Computed values

Within r2SCAN meta-GGA, TiTe in P6$_3$/mmc, no. 194 (remark: metallic, and in good metals electrons carry most of the heat) is found to have a bulk over shear modulus of 1.31, a longitudinal sound speed of 4.35 km/s, a transverse sound speed of 2.67 km/s, a mean sound speed of 2.95 km/s, a Debye temperature of 308 K and a minimum lattice thermal conductivity of 0.66 W/(m K). Within r²SCAN+rVV10, BaAgScTe$_2$Se in Cmcm, no. 63 is found to have a bulk over shear modulus of 1.79, a longitudinal sound speed of 3.69 km/s, a transverse sound speed of 2.09 km/s, a mean sound speed of 2.32 km/s, a Debye temperature of 227 K and a minimum lattice thermal conductivity of 0.47 W/(m K). BaMg$_2$AuGa in I4mm, no. 107 was studied in r2SCAN meta-GGA (remark: metallic, and in good metals electrons carry most of the heat), where its bulk over shear modulus equals 3.16, its longitudinal sound speed equals 3.32 km/s, its transverse sound speed equals 1.57 km/s, its mean sound speed equals 1.76 km/s, its Debye temperature equals 178 K and its minimum lattice thermal conductivity equals 0.41 W/(m K). Within r²SCAN+rVV10, C$_{20}$H$_{24}$N$_2$O$_{14}$Rb$_2$ in P-1, no. 2 is found to have a bulk over shear modulus of 2.90, a longitudinal sound speed of 3.89 km/s, a transverse sound speed of 1.89 km/s, a mean sound speed of 2.12 km/s, a Debye temperature of 297 K and a minimum lattice thermal conductivity of 0.94 W/(m K). CaCoB in P4/nmm, no. 129 was studied in r²SCAN+rVV10 (remark: metallic, and in good metals electrons carry most of the heat), where its bulk over shear modulus equals 1.43, its longitudinal sound speed equals 5.83 km/s, its transverse sound speed equals 3.51 km/s, its mean sound speed equals 3.88 km/s, its Debye temperature equals 450 K and its minimum lattice thermal conductivity equals 1.1 W/(m K). Within r2SCAN meta-GGA, La$_4$PtSi$_3$ in Pmm2, no. 25 (remark: metallic, and in good metals electrons carry most of the heat) is found to have a bulk over shear modulus of 2.51, a longitudinal sound speed of 4.00 km/s, a transverse sound speed of 2.04 km/s, a mean sound speed of 2.29 km/s, a Debye temperature of 230 K and a minimum lattice thermal conductivity of 0.51 W/(m K). gaspéite (NiCO$_3$) was studied in r²SCAN+U, where its bulk over shear modulus equals 1.88, its longitudinal sound speed equals 7.54 km/s, its transverse sound speed equals 4.20 km/s, its mean sound speed equals 4.68 km/s, its Debye temperature equals 670 K and its minimum lattice thermal conductivity equals 2.0 W/(m K). Within r²SCAN+rVV10, ScTeSe in Cmcm, no. 63 (remark: metallic, and in good metals electrons carry most of the heat) is found to have a bulk over shear modulus of 3.56, a longitudinal sound speed of 3.59 km/s, a transverse sound speed of 1.62 km/s, a mean sound speed of 1.83 km/s, a Debye temperature of 183 K and a minimum lattice thermal conductivity of 0.43 W/(m K). SrCaAu2Ga2 in P-3m1 was studied in r2SCAN meta-GGA (remark: metallic, and in good metals electrons carry most of the heat), where its bulk over shear modulus equals 2.12, its longitudinal sound speed equals 3.52 km/s, its transverse sound speed equals 1.89 km/s, its mean sound speed equals 2.11 km/s, its Debye temperature equals 221 K and its minimum lattice thermal conductivity equals 0.50 W/(m K). LaFeTeO$_6$ in P-31c, no. 163 was studied in r²SCAN+U, where its bulk over shear modulus equals 2.51, its longitudinal sound speed equals 6.16 km/s, its transverse sound speed equals 3.14 km/s, its mean sound speed equals 3.52 km/s, its Debye temperature equals 439 K and its minimum lattice thermal conductivity equals 1.2 W/(m K). Within r²SCAN+U, V2O3 in P1 is found to have a bulk over shear modulus of 2.25, a longitudinal sound speed of 8.22 km/s, a transverse sound speed of 4.34 km/s, a mean sound speed of 4.85 km/s, a Debye temperature of 678 K and a minimum lattice thermal conductivity of 2.1 W/(m K). Experimentally, V2O3 (α-Al2O3 type (trigonal), R-3c) has a longitudinal speed of sound of 7.517 km/s (single crystal, 273 K, Hill average, ultrasonic pulse), a transverse speed of sound of 4.058 km/s (single crystal, 273 K, Hill average, ultrasonic pulse) and a Debye temperature of 625.2 K (single crystal, 298 K, from elastic constants, from Hill average moduli, ultrasonic pulse). Zr$_3$NiPtAuAl$_3$ in P-6, no. 174 was studied in r2SCAN meta-GGA (remark: metallic, and in good metals electrons carry most of the heat), where its bulk over shear modulus equals 2.31, its longitudinal sound speed equals 5.30 km/s, its transverse sound speed equals 2.78 km/s, its mean sound speed equals 3.11 km/s, its Debye temperature equals 357 K and its minimum lattice thermal conductivity equals 0.90 W/(m K).